First-principles data

alpha-vanadium pentoxide [Pmmn] by r2SCAN+rVV10 -> net spin moment 0.00 μB/atom
LaCd2SbO6 [R3] by DFT-r2SCAN -> me* 0.30 mₑ
La2Mg [I4/mmm] by DFT-r2SCAN -> net spin moment 0.26 μB/atom
NaMgAs [P4/nmm], ε_[100] = -0.5%, uniaxial by GW (G₀W₀@PBE) -> calculated band gap Eg 1.86 eV
Y2NiAs2 [P6_3/mmc] by DFT-r2SCAN -> density 6.22 g/cm³, formation energy with respect to competing phases 36 meV atom⁻¹, cohesive energy of the solid 5.14 eV atom⁻¹, density of states at the Fermi level 0.24 per eV per atom
Lu2NiPd [Pmma] by DFT-PBEsol -> density 11.66 g/cm³, density of states at the Fermi level 0.57 per eV per atom
YAlN2 [P3m1], -1.5% biaxial strain in the (0001) plane by DFT-PBEsol -> incompressibility 145 GPa
Bi2ScGaO6 [R3] by r2SCAN+rVV10 -> formation energy from the elements -2.17 eV atom⁻¹
Pt6Be2Al7 [P-3m1] by DFT-r2SCAN -> net spin moment 0.00 μB/atom
CaLaTc4Si4 [P4/mmm] by DFT-r2SCAN -> formation energy from the elements -0.55 eV atom⁻¹
MgHgS2 [P-4m2], on the lattice of CdHgS2 by DFT (LDA) -> calculated lowest direct band-gap energy E_dir 0.980 eV
Ba2Sr3Ge3 [I4cm] by r2SCAN, from the Fermi surface -> mean intraband plasma frequency 0.68 eV
CsRb2As [Fm-3m] by r2SCAN+rVV10 -> density 4.17 g/cm³, formation energy with respect to competing phases -9 meV atom⁻¹, cohesive energy of the solid 1.82 eV atom⁻¹
LaNiPt4 [P-6m2] by DFT-r2SCAN -> cell volume per atom 17.8 A^3/atom
SbNbO4 [Pna2_1], neutral Nb_i center, 48 atoms/cell by DFT-r2SCAN -> total spin moment ms of the cell 1 μ_B
BS [I4/m] by DFT-HSE06 -> calculated minimum direct band gap 3.30 eV
dihafnium sulfide [P6_3/mmc] by DFT-PBEsol -> electrical resistivity of a square nanowire 8 nm wide at 300 K 58.8 μΩ-cm
CaThCu2Si2 [P-3m1] by DFT-r2SCAN -> net spin moment 0.00 μB/atom
RhGeP [P2_1/c] by DFT-r2SCAN -> calculated band gap Eg 0.00 eV
Ag3PO4 [R3c] by DFT-r2SCAN -> net spin moment 0.00 μB/atom
Ac2RuGa [Pmmn], (001) surface by r2SCAN+rVV10 -> vacuum work function 2.43 eV
TaHfC2 [P-3m1] by DFT (LDA) -> formation energy from the elements -0.40 eV atom⁻¹
MoSiP [P4/nmm] by DFT-r2SCAN -> formation energy from the elements -0.31 eV atom⁻¹
NaMnNi2P2 [P-3m1] by DFT-r2SCAN -> density 4.78 g/cm³, formation energy with respect to competing phases 76 meV atom⁻¹, cohesive energy of the solid 3.95 eV atom⁻¹, density of states at the Fermi level 0.32 per eV per atom